Simulation summary

r²SCAN+rVV10 with HSE06 band edges gives the 2D heterostructure Mo0.75W0.25S2/GaSe a conduction-band edge of the top layer above that of the bottom layer of -0.734 eV.
r²SCAN+rVV10 with HSE06 band edges predicts that the 2D heterostructure MgPSe3/WSe2 has a conduction-band edge of the top layer above that of the bottom layer of -0.053 eV.
r²SCAN+rVV10 with HSE06 band edges gives the 2D heterostructure GeI2/HfSe3 a conduction-band edge of the top layer above that of the bottom layer of 1.044 eV.
r²SCAN+rVV10 with HSE06 band edges predicts that the 2D heterostructure In2Se3-oct/HfSeS has a conduction-band edge of the top layer above that of the bottom layer of -0.657 eV.